DFT results

Calculations on La3SiTe2 (Immm) with r2SCAN+rVV10 yield a calculated band gap of 0.00 eV.
With DFT (r2SCAN), we obtain for an AlVO4(01-1) slab (P-1) (outermost layer O, subsurface 2 O, from the bulk band edges) a surface ionization energy of 7.75 eV.
With hybrid DFT (HSE06), we obtain for a clinopyroxene CaMgSi2O6(010) slab (outermost layer a half layer of O, subsurface Ca, from the bulk band edges) a surface ionization energy of 8.45 eV.
With PET-OMat-S+D3(BJ) (machine-learned potential), we obtain for SnGeSSe3 (P3m1) a shear modulus (Hill average) of 19.43 GPa, a Young's modulus (Hill average) of 50.53 GPa, an elastic constant C11 of 112.0 GPa, an elastic constant C12 of 43.96 GPa, an elastic constant C13 of 16.45 GPa and an elastic constant C33 of 47.79 GPa.